Calculated properties

lead metasilicate (R-3) by HSE06+D3 => conventional cell volume (hexagonal axes) 407.4 Å³, number of formula units Z 6, volume per atom 13.58 Å³
GaIn3As4 (P3m1) by GGA-PBEsol => conventional cell volume 215.0 Å³, number of formula units Z 1
Hf2As (I4/mmm) by PET-OMAD-S (machine-learned potential) => conventional cell volume 224.2 Å³, number of atoms in the cell 12
SnSiGe2 (Pm) by r²SCAN => conventional cell volume 200.0 Å³, number of formula units Z 2, volume per atom 25.00 Å³
CdMg2Cu3Sb4 (P-42m) by RPBE => conventional cell volume 267.2 Å³, number of formula units Z 1
LuGeTe3 (P-31m) by SevenNet-0+D3(BJ) (machine-learned potential) => conventional cell volume 311.3 Å³, number of formula units Z 2, volume per atom 31.13 Å³
rock-salt scandium mononitride by GGA-PBE => conventional cell volume (Z = 4) 91.49 Å³
TbNiGa4 (Cmcm) by r²SCAN => conventional cell volume 403.2 Å³, number of formula units Z 4, volume per atom 16.80 Å³
Y2ScGa9 (P4/mmm) by r²SCAN => conventional cell volume 221.2 Å³, number of formula units Z 1
Ga3CdY2Ge (P-3m1) by GGA-PBEsol => conventional cell volume 291.9 Å³, number of formula units Z 2, volume per atom 20.85 Å³
AlNi4As3 (P-6m2) by SevenNet-0 (machine-learned potential) => conventional cell volume (Z = 1) 114.5 Å³, volume per atom 14.31 Å³
CuRh3Mg4 (R-3m) by GGA-PBEsol => conventional cell volume (hexagonal axes, 24 atoms) 350.8 Å³, volume per atom 14.62 Å³
zircon-type ScVO4 (I41/amd) by r2SCAN+rVV10 => conventional cell volume (24 atoms) 279.1 Å³, volume per atom 11.63 Å³
AlZrGe (Cmcm) by r²SCAN => conventional cell volume 219.1 Å³, number of formula units Z 4
PtZrGe (F-43m) by TM => conventional cell volume 231.3 Å³, number of atoms in the cell 12, volume per atom 19.27 Å³
Ga2IBr (C2/m) by PET-OMat-S+D3(BJ) (machine-learned potential) => conventional cell volume 552.0 Å³, number of formula units Z 4, volume per atom 34.50 Å³